According to DFT (r2SCAN), LaNiSb (P-6m2) has an ε<sub>2</sub> at 3 eV excluding the intraband (Drude) term of 9.0 and an ε<sub>2</sub> at 5 eV excluding the intraband (Drude) term of 11. According to r2SCAN with HSE06 band edges, a phosphorus vacancy defect in FePS (P2<sub>1</sub>/c) (remark: further charges may be stable) has a zero-phonon line (ZPL) for hole capture at q = -1 of 0.67 eV, a lattice relaxation energy for hole capture by the -1 charge state of 0.12 eV, a mean phonon energy E<sub>ph</sub> for capture of a hole by the -1 charge state of 46 meV, a lower bound to the Huang-Rhys S factor for hole capture at a centre in charge state -1 of 2.6, a classical activation barrier to radiationless hole capture at a centre of charge -1 of 0.62 eV and an emission peak energy for radiative hole capture in charge state -1 of 0.55 eV.